Computed values

| Compound | Symmetry | Theory | Result |
|---|---|---|---|
| TaHf2C2 | C2/c | r2SCAN | electric field gradient V_zz at Ta -22.8 ×10²¹ V/m²; electric field gradient asymmetry η at the tantalum nucleus 0.60; abs(C_Q) for Ta 1750 MHz; highest Ta NQR frequency 361 MHz; electric field gradient V_zz at C 0.42 ×10²¹ V/m²; electric field gradient asymmetry η at the carbon nucleus 0.53 |
| CsCaCo2Cl8 | P-1 | r²SCAN+U+rVV10 | electric field gradient V_zz at Cs 2.26 ×10²¹ V/m²; electric field gradient asymmetry η at the cesium nucleus 0.35; abs(C_Q) for Cs 0.188 MHz; highest Cs NQR frequency 0.040 MHz; electric field gradient V_zz at Ca -0.29 ×10²¹ V/m²; electric field gradient asymmetry η at the calcium nucleus 0.52 |